Computed values

At the DFT (r2SCAN) level, Y4AsBi3 [Cmmm] shows a volume of the conventional unit cell of 476.6 Å³ and a number of formula units Z of 2.
According to r2SCAN+rVV10, LiPbNpCl6 [P-31c] has a cell volume (Z = 2) of 493.9 Å³.
At the DFT (PBEsol) level, As2Ga6P3Sb [Cm] shows a volume of the conventional unit cell (24 atoms) of 532.9 Å³ and a volume per atom of 22.20 Å³.
According to SG4, Ga4NP3 [P-4m2] has a unit-cell volume of 139.9 Å³ and a number of formula units Z of 1.
At the DFT (r2SCAN) level, NaLiCdI4 [P2/m] shows a volume of the unit cell (7 atoms) of 239.8 Å³ and a volume per atom of 34.26 Å³.
At the AM05 level, Ag2BaSn2 [Fmmm] shows a unit-cell volume (20 atoms) of 526.7 Å³.
At the DFT (PBE) level, Ca3OSi [Pm-3m] shows a unit cell volume of 104.9 Å³, a number of formula units Z of 1 and a volume per atom of 20.99 Å³.
According to DFT (r2SCAN), UPt3 [P63/mmc] has a unit cell volume of 142.6 Å³ and a number of atoms in the cell of 8.
At the DFT (PBEsol) level, siderite (iron carbonate) shows a conventional cell volume (hexagonal axes) of 281.8 Å³ and a number of formula units Z of 6.
At the DFT (r2SCAN) level, InIrMg [Pmmm] shows a unit-cell volume of 61.32 Å³ and a number of atoms in the cell of 3.
According to DFT (PBE), hafnium monoboride [Cmcm] has a cell volume of 104.2 Å³, a number of atoms in the cell of 8 and a volume per atom of 13.02 Å³.
At the MS-B86bl level, AgPt5 [P4/mmm] shows a volume of the conventional unit cell of 91.44 Å³ and a number of atoms in the cell of 6.
At the DFT (r2SCAN) level, CaMoZr2 [P4/mmm] shows a volume of the unit cell (4 atoms) of 101.5 Å³.
According to PET-OMat-S (machine-learned potential), S3Se2TeZn6 [P31m] has a volume of the conventional unit cell of 273.8 Å³, a number of formula units Z of 1 and a volume per atom of 22.82 Å³.
At the hybrid DFT (HSE06) level, O4TiV [C2/m] shows a unit-cell volume of 278.0 Å³ and a number of formula units Z of 4.
According to DFT (PBEsol), KNaO [Cmce] has a unit-cell volume of 473.1 Å³ and a number of atoms in the cell of 24.
According to r2SCAN+rVV10, AsFeSe2Ti [P21/m] has a unit cell volume (Z = 8) of 733.2 Å³.
According to DFT (r2SCAN), FeCo2Al4 [I4/mmm] (remark: doubtful) has a conventional cell volume (Z = 2) of 182.7 Å³.
According to MACE-MPA-0 (machine-learned potential), CaO6SrTiZr [P-421m] has a unit cell volume (20 atoms) of 258.3 Å³.
According to DFT (PBEsol), LaPdPtY [F-43m] has a conventional cell volume of 354.6 Å³, a number of formula units Z of 4 and a volume per atom of 22.16 Å³.
At the optB88-vdW level, CuHfSn [P63mc] shows a cell volume V of 112.5 Å³, a number of atoms in the cell of 6 and a volume per atom of 18.75 Å³.
At the revTPSS level, O6Pb2SnTi [P4/mmm] shows a unit-cell volume (10 atoms) of 129.0 Å³.
At the DFT (LDA) level, Bi2PbSn [R3m] shows a unit cell volume (hexagonal axes, Z = 3) of 375.1 Å³.
According to DFT (PBEsol), BaPb3Ca4Te8 [I4/mmm] has a volume of the unit cell of 1075 Å³ and a number of atoms in the cell of 32.